First-principles data

formula & symmetry & system & theory & remark & result \\
\hline
Ga$_4$MgO$_7$ & C2/c, No. 15 & Al-on-Mg substitution, in the growth that favours it most & r²SCAN with HSE06 band edges & - & formation energy in the +1 charge state with the Fermi level at the valence band maximum -3.17 eV; formation energy in the 0 charge state with the Fermi level at the valence band maximum 1.30 eV; formation energy in the -1 charge state with the Fermi level at the valence band maximum 6.12 eV \\
GaTeCl & Pnnm, No. 58 & Te on the Cl site, in the growth that favours it most & r²SCAN+rVV10 with HSE06 band edges & - & formation energy in the +3 charge state with the Fermi level at the valence band maximum 0.50 eV; formation energy in the +2 charge state with the Fermi level at the valence band maximum 0.16 eV; formation energy in the +1 charge state with the Fermi level at the valence band maximum 0.29 eV; formation energy in the 0 charge state with the Fermi level at the valence band maximum 1.12 eV; formation energy in the -1 charge state with the Fermi level at the valence band maximum 2.73 eV \\
Ca$_7$LiGe$_3$H$_3$ & Pnma, No. 62 & N-on-Ge substitution, site 4c at 0.39 0.25 0.42, in the growth that favours it most & r²SCAN with HSE06 band edges & - & formation energy in the +1 charge state with the Fermi level at the valence band maximum 0.48 eV; formation energy in the 0 charge state with the Fermi level at the valence band maximum 1.52 eV; formation energy in the -1 charge state with the Fermi level at the valence band maximum 2.98 eV \\
wollastonite-2M (calcium metasilicate) & - & F-on-O substitution, site 4e at 0.24 0.63 0.01, in the growth that favours it most & r²SCAN with HSE06 band edges & - & formation energy in the +1 charge state with the Fermi level at the valence band maximum -2.96 eV; formation energy in the 0 charge state with the Fermi level at the valence band maximum 2.49 eV; formation energy in the -1 charge state with the Fermi level at the valence band maximum 6.83 eV \\
AgCuAl2O4 & P-6m2 & F on O's site, site 2g at 0 0 0.18, in the growth that favours it most & r²SCAN with HSE06 band edges & further charges may be stable & formation energy in the +1 charge state with the Fermi level at the valence band maximum 0.66 eV \\
AuLaSrSe$_2$S & Cmcm, No. 63 & S monovacancy, in the growth that favours it most & r²SCAN+rVV10 with HSE06 band edges & further charges may be stable & formation energy in the +2 charge state with the Fermi level at the valence band maximum 1.17 eV; formation energy in the +1 charge state with the Fermi level at the valence band maximum 1.87 eV; formation energy in the 0 charge state with the Fermi level at the valence band maximum 1.97 eV; formation energy in the -1 charge state with the Fermi level at the valence band maximum 3.81 eV; formation energy in the -2 charge state with the Fermi level at the valence band maximum 5.58 eV \\
antiperovskite Ca3BiN & Pm-3m & interstitial Bi, in the growth that favours it most & r²SCAN with HSE06 band edges & - & formation energy in the +3 charge state with the Fermi level at the valence band maximum 5.42 eV; formation energy in the +2 charge state with the Fermi level at the valence band maximum 5.54 eV; formation energy in the +1 charge state with the Fermi level at the valence band maximum 5.20 eV; formation energy in the 0 charge state with the Fermi level at the valence band maximum 5.04 eV; formation energy in the -1 charge state with the Fermi level at the valence band maximum 5.24 eV \\
SnGa$_4$S$_7$ & Pc, No. 7 & Mg-on-Ga substitution, site 2a at 0.5 0.07 0.0, in the growth that favours it most & r²SCAN with HSE06 band edges & - & formation energy in the +1 charge state with the Fermi level at the valence band maximum 0.88 eV; formation energy in the 0 charge state with the Fermi level at the valence band maximum 1.22 eV; formation energy in the -1 charge state with the Fermi level at the valence band maximum 2.03 eV \\
Th2O(PO4)2 & Cmce & N on O's site, site 16g at 0.17 0.18 0.42, in the growth that favours it most & r²SCAN with HSE06 band edges & - & formation energy in the +3 charge state with the Fermi level at the valence band maximum -1.50 eV; formation energy in the +2 charge state with the Fermi level at the valence band maximum -1.02 eV; formation energy in the 0 charge state with the Fermi level at the valence band maximum 2.43 eV; formation energy in the -1 charge state with the Fermi level at the valence band maximum 4.92 eV \\
titanium orthosilicate & F-43m, No. 216 & O self-interstitial, in the growth that favours it most & r²SCAN with HSE06 band edges & - & formation energy in the +1 charge state with the Fermi level at the valence band maximum 1.54 eV; formation energy in the 0 charge state with the Fermi level at the valence band maximum 2.55 eV; formation energy in the -1 charge state with the Fermi level at the valence band maximum 5.91 eV; formation energy in the -2 charge state with the Fermi level at the valence band maximum 9.91 eV \\
InSiO3 & P-31m & N on O's site, in the growth that favours it most & r²SCAN with HSE06 band edges & - & formation energy in the +1 charge state with the Fermi level at the valence band maximum 2.80 eV; formation energy in the 0 charge state with the Fermi level at the valence band maximum 2.70 eV; formation energy in the -1 charge state with the Fermi level at the valence band maximum 4.75 eV \\
Hg2Cd2ZnSe5 & I-4m2 & Se vacancy, site 2c at 0 0.5 0.25, in the growth that favours it most & r²SCAN+rVV10 with HSE06 band edges & - & formation energy in the +2 charge state with the Fermi level at the valence band maximum -0.03 eV; formation energy in the 0 charge state with the Fermi level at the valence band maximum 0.79 eV; formation energy in the -1 charge state with the Fermi level at the valence band maximum 2.18 eV; formation energy in the -2 charge state with the Fermi level at the valence band maximum 3.23 eV \\
orthorhombic TiY$_2$O$_5$ & Pnma, No. 62 & N-on-O substitution, site 4c at 0.27 0.25 0.38, in the growth that favours it most & r²SCAN with HSE06 band edges & further charges may be stable & formation energy in the +3 charge state with the Fermi level at the valence band maximum -2.20 eV; formation energy in the +2 charge state with the Fermi level at the valence band maximum -1.13 eV; formation energy in the 0 charge state with the Fermi level at the valence band maximum 2.16 eV; formation energy in the -1 charge state with the Fermi level at the valence band maximum 4.26 eV \\
Sc$_3$YO$_6$ & P2$_1$/m, No. 11 & Co-on-Sc substitution, site 2e at 0.17 0.25 0.59, in the growth that favours it most & r²SCAN with HSE06 band edges & - & formation energy in the +2 charge state with the Fermi level at the valence band maximum -0.84 eV; formation energy in the +1 charge state with the Fermi level at the valence band maximum -0.44 eV; formation energy in the 0 charge state with the Fermi level at the valence band maximum 0.70 eV; formation energy in the -1 charge state with the Fermi level at the valence band maximum 2.77 eV; formation energy in the -2 charge state with the Fermi level at the valence band maximum 7.00 eV \\
Zn2SnSiN4 & Pmn21 & Al on Zn's site, in equilibrium with the phases into which the crystal would decompose & r²SCAN with HSE06 band edges & - & formation energy in the +1 charge state with the Fermi level at the valence band maximum -1.16 eV; formation energy in the 0 charge state with the Fermi level at the valence band maximum 1.36 eV \\
hexagonal perovskite Ta$_4$Ba$_5$O$_{15}$ & - & Ti-on-Ta substitution, site 2d at 1/3 2/3 0.9, in the growth that favours it most & r²SCAN with HSE06 band edges & - & formation energy in the -1 charge state with the Fermi level at the valence band maximum 2.15 eV; formation energy in the -2 charge state with the Fermi level at the valence band maximum 6.19 eV \\
stannite CdCu$_2$SiTe$_4$ & - & Cd monovacancy, in the growth that favours it most & r²SCAN+rVV10 with HSE06 band edges & further charges may be stable & formation energy in the 0 charge state with the Fermi level at the valence band maximum 1.47 eV; formation energy in the -1 charge state with the Fermi level at the valence band maximum 1.51 eV; formation energy in the -2 charge state with the Fermi level at the valence band maximum 1.67 eV \\
ZnSr$_2$O$_3$ & Pnma, No. 62 & La-on-Sr substitution, site 4c at 0.09 0.25 0.22, in the growth that favours it most & r²SCAN with HSE06 band edges & - & formation energy in the +1 charge state with the Fermi level at the valence band maximum -2.63 eV; formation energy in the 0 charge state with the Fermi level at the valence band maximum 1.64 eV \\
WIn$_6$O$_{12}$ & R-3, No. 148 & Mg-on-In substitution, in the growth that favours it most & r²SCAN with HSE06 band edges & - & formation energy in the +2 charge state with the Fermi level at the valence band maximum -0.38 eV; formation energy in the -1 charge state with the Fermi level at the valence band maximum 3.35 eV \\
Zn$_2$Sr$_2$As$_3$ & C2/m, No. 12 & N-on-As substitution, site 4i at 0.11 0 0.96, in the growth that favours it most & r²SCAN with HSE06 band edges & - & formation energy in the 0 charge state with the Fermi level at the valence band maximum 2.62 eV \\
orthorhombic dicalcium silicide & Pnma, No. 62 & Si self-interstitial, in the growth that favours it most & r²SCAN with HSE06 band edges & - & formation energy in the +3 charge state with the Fermi level at the valence band maximum 2.32 eV; formation energy in the +2 charge state with the Fermi level at the valence band maximum 1.68 eV; formation energy in the +1 charge state with the Fermi level at the valence band maximum 1.71 eV; formation energy in the 0 charge state with the Fermi level at the valence band maximum 2.12 eV \\
WMoSe2S2 & P-6m2 & F on S's site, in the growth that favours it most & r²SCAN+rVV10 with HSE06 band edges & - & formation energy in the +1 charge state with the Fermi level at the valence band maximum 1.43 eV; formation energy in the 0 charge state with the Fermi level at the valence band maximum 1.89 eV; formation energy in the -1 charge state with the Fermi level at the valence band maximum 3.18 eV \\
ordered Sn$_{0.25}$Ge$_{0.75}$O$_2$ & Immm, No. 71 & Al-on-Ge substitution, site 4f at 0.25 0.5 0, in the growth that favours it most & r²SCAN with HSE06 band edges & further charges may be stable & formation energy in the +1 charge state with the Fermi level at the valence band maximum 1.89 eV; formation energy in the 0 charge state with the Fermi level at the valence band maximum 1.44 eV; formation energy in the -1 charge state with the Fermi level at the valence band maximum 2.31 eV \\
rhombohedral antimony triiodide & R-3, No. 148 & Al-on-Sb substitution, in equilibrium with the phases into which the crystal would decompose & r²SCAN+rVV10 with HSE06 band edges & further charges may be stable & formation energy in the 0 charge state with the Fermi level at the valence band maximum 0.28 eV; formation energy in the -1 charge state with the Fermi level at the valence band maximum 2.61 eV; formation energy in the -2 charge state with the Fermi level at the valence band maximum 5.09 eV \\